Computed values

r2SCAN+rVV10 predicts that the rubidium potassium silver phosphide RbKAgP in P21/m, no. 11 has a unit cell volume (Z = 2) of 231.3 Å³.
PET-MAD-S 1.6 (machine-learned potential) predicts that SnSiGe2 in P63mc has a conventional cell volume (8 atoms) of 202.1 Å³.
r²SCAN predicts that the cadmium mercury selenide Cd3HgSe4 in P-43m, no. 215 has a volume of the conventional unit cell of 232.8 Å³ and a number of formula units Z of 1.
r²SCAN predicts that CsTaV2O8 in P21/m has a unit cell volume of 822.2 Å³ and a number of formula units Z of 4.
r2SCAN+rVV10 predicts that CuH2F4 in P21/c, no. 14 has a cell volume V of 127.4 Å³ and a number of formula units Z of 2.
r²SCAN predicts that Sc6As5P in C2/m, no. 12 has a unit cell volume of 485.5 Å³ and a number of formula units Z of 2.
HSE predicts that the gallium aluminum phosphide GaAlP2 in Cm, no. 8 has a cell volume V of 327.6 Å³ and a number of formula units Z of 4.
PET-OMat-S (machine-learned potential) gives the indium gallium aluminum phosphide In2GaAl3P6 in Cm, no. 8 a unit cell volume (24 atoms) of 542.6 Å³.